First-principles data

YMnSi [Pnma] was studied in r²SCAN, where its smallest commensurate supercell area on Si(001) with at most 2% strain equals 222 Å² and its ε_misfit on Si(001) (best simple lattice match) equals 5.1 %.